With r2SCAN meta-GGA, we obtain for Y3Zn2Ga in P4/mmm a wavelength at the reflectance minimum of 480 nm and a reflectivity at the dip wavelength of 52 %.

Calculations on Lu3ScO6 in R-3 with r2SCAN meta-GGA yield an electron band mass of 0.50 m0.

Calculations on Sr2RuGa in R3m with MS-PBEl yield a volume per atom of 33.4 Å^3/atom.

Calculations on La2CuAl3 in Fmmm with r2SCAN meta-GGA yield a formation energy from the elements of -0.40 eV atom⁻¹.

Calculations on C16H34N6O4S2 in P-1 with HSE06 hybrid DFT yield a calculated direct band gap of 4.16 eV and a calculated band gap including spin-orbit coupling of 4.16 eV.

Calculations on LaCuIn in P-62m with r2SCAN meta-GGA yield a magnitude of the In quadrupole coupling constant of 115 MHz and a highest In NQR frequency of 19.1 MHz.

Calculations on In on P's site in Cu3PSe2S2 in Pmn21 with the study of a defect (r²SCAN, along one configuration coordinate) yield a full width at half height of the defect luminescence band at 300 K of 0.10 eV.

With r2SCAN meta-GGA, we obtain for La2Ru2Si2C in C2/m a formation energy from the elements of -0.78 eV atom⁻¹.

With r²SCAN+rVV10 with HSE06 band edges, we obtain for GaP(110) on AlAs(110) a valence-band edge of GaP above that of AlAs of 0.03 eV and a conduction-band edge of GaP above that of AlAs of 0.26 eV.

With PBE0, we obtain for GaAlF6 in P312 a magnetic moment per atom of 0.00 μ_B/atom.

With r2SCAN meta-GGA, we obtain for Ca2MgMnSe4 in P2/m a √⟨u_a²⟩ of Mn at 298 K of 0.117 Å, an rms displacement u_rms of Mn along [010] at T = 298 K of 0.114 Å, a root-mean-square displacement of manganese along the c axis at 298 K of 0.116 Å, a √⟨u_a²⟩ of Se at 298 K of 0.089 Å, an rms displacement u_rms of Se along [010] at T = 298 K of 0.091 Å and a root-mean-square displacement of selenium along the c axis at 298 K of 0.091 Å.

Calculations on BaMg(SeO4)2 in R-3 with r2SCAN meta-GGA yield a Se–O nearest-neighbor distance of 1.64 Å, a Mg–O nearest-neighbor distance of 2.09 Å and a Ba–O nearest-neighbor distance of 2.94 Å.

Calculations on Cs3CdI5 in Pnma with r²SCAN and r²SCAN+rVV10 yield a frequency of the highest polar LO mode of 170 cm⁻¹.

With r²SCAN+rVV10, we obtain for NiAl(111) on InSe(0001) [P63/mmc] (remark: this method failed a lab check: work of separation) a work of separation of 1.25 J m-2.

With r²SCAN+rVV10, we obtain for C6H11ClNO2Rh in P-1 a pressure derivative of the band gap of -98.1 meV/GPa, a calculated slope of Eg versus the natural logarithm of volume of 0.98 eV, a calculated logarithmic volume derivative of the minimum direct bandgap of 0.93 eV and a K of 10.0 GPa.

With r²SCAN+rVV10 shifted to the HSE06 gap, we obtain for barium triselenide in P21212 a calculated E_onset − Eg of 0.17 eV, a direct absorption edge (α = 10 μm⁻¹) of 1.73 eV and an ideal solar cell efficiency for a 0.5 μm thick absorber with direct absorption only of 28.0 %.